r²SCAN run on CaNiN2 in C2/m, No. 12 finished: unit cell volume (24 atoms) = 341.3 Å³
r²SCAN run on YGaH in Cmcm finished: unit cell volume = 189.7 Å³, number of formula units Z = 4
GGA-PBE run on Pb2SnTiO6 in Pmm2 finished: unit cell volume (Z = 1) = 148.4 Å³, volume per atom = 14.84 Å³
r2SCAN+rVV10 run on FeAlO2(OH)2 in Pm, No. 6 finished: unit cell volume = 61.12 Å³, number of formula units Z = 1
rev-vdW-DF2 run on bct tin in I4/mmm, No. 139 finished: unit cell volume (2 atoms) = 55.46 Å³
r²SCAN run on Sr2Nd4Y2Bi4O6Te in I4/mmm, No. 139 finished: unit cell volume (38 atoms) = 924.5 Å³
r2SCAN+rVV10 run on CuAuIn2Te2Se2 in C2, No. 5 finished: unit cell volume (Z = 2) = 454.2 Å³
PBE+D3(BJ) run on TiPtS2Se2 in P3m1, No. 156 finished: unit cell volume (12 atoms) = 240.6 Å³
r2SCAN+SOC run on Tl2Ga2AlAs5 in R3m, No. 160 finished: unit cell volume (hexagonal axes, Z = 3) = 769.0 Å³
GGA-PBEsol run on Cu3Pt in Pm-3m finished: unit cell volume = 49.16 Å³, number of formula units Z = 1
GGA-PBE run on BiTe in Fm-3m finished: unit cell volume = 275.0 Å³, number of atoms in the cell = 8
PET-OMat-S (machine-learned potential) run on In4N2AsSb in P-4m2, No. 115 finished: unit cell volume (Z = 1) = 187.7 Å³
r²SCAN run on Y2RhAl4Ge2 in I4/mmm, No. 139 finished: unit cell volume (18 atoms) = 343.3 Å³
r²SCAN run on Ti3P in P42/n, No. 86 finished: unit cell volume (Z = 8) = 491.5 Å³, volume per atom = 15.36 Å³
PET-MAD-S 1.6 (machine-learned potential) run on Ca2AsCl in P3m1, No. 156 finished: unit cell volume (Z = 1) = 119.7 Å³, volume per atom = 29.94 Å³
r²SCAN run on Ga3ZrO6 in P21/c, No. 14 finished: unit cell volume = 895.2 Å³, number of atoms in the cell = 80
MACE-MPA-0 (machine-learned potential) run on NdAlSi2 in P-3m1, No. 164 finished: unit cell volume = 165.8 Å³, number of formula units Z = 2, volume per atom = 20.72 Å³
MACE-MPA-0 (machine-learned potential) run on V7Pt in Im-3m finished: unit cell volume = 217.2 Å³, number of formula units Z = 2
GGA-PBEsol run on KSnP in R3m, No. 160 finished: unit cell volume (hexagonal axes) = 258.6 Å³, number of atoms in the cell = 9
GGA-PBEsol run on MgYScAl in F-43m finished: unit cell volume (16 atoms) = 354.9 Å³, volume per atom = 22.18 Å³
GGA-PBEsol run on AgCuGa2Se2Te2 in C2 finished: unit cell volume (Z = 2) = 408.3 Å³, volume per atom = 25.52 Å³
LDA run on Nb2Ta2CN2 in Imm2, No. 44 finished: unit cell volume (14 atoms) = 165.4 Å³
r²SCAN run on germanium diselenide in P3121, No. 152 finished: unit cell volume (9 atoms) = 246.2 Å³, volume per atom = 27.35 Å³
r2SCAN+U+rVV10 run on potassium hexachlorotungstate(IV) in C2/m, No. 12 finished: unit cell volume = 469.4 Å³, number of formula units Z = 2
rVV10 run on osmium hexafluoride in R-3, No. 148 finished: unit cell volume (hexagonal axes) = 286.7 Å³, number of atoms in the cell = 21, volume per atom = 13.65 Å³
r²SCAN run on TaO2 in Pa-3 finished: unit cell volume = 128.3 Å³, number of atoms in the cell = 12
PET-MAD-S 1.6 (machine-learned potential) run on Si3Ge5 in P-43m, No. 215 finished: unit cell volume = 174.1 Å³, number of formula units Z = 1
r²SCAN run on MnFeGa2 in P4/mmm, No. 123 finished: unit cell volume = 53.84 Å³, number of formula units Z = 1
SevenNet-0 (machine-learned potential) run on InAlN2 in R-3m, No. 166 finished: unit cell volume (hexagonal axes) = 129.2 Å³, number of formula units Z = 3
r²SCAN run on CuBSeS in Cc finished: unit cell volume = 246.7 Å³, number of formula units Z = 4, volume per atom = 15.42 Å³
r2SCAN+rVV10 run on TaI3Br in Pm, No. 6 finished: unit cell volume (Z = 2) = 349.2 Å³
r²SCAN run on Pd6Cu5Al in Cmmm, No. 65 finished: unit cell volume (24 atoms) = 319.0 Å³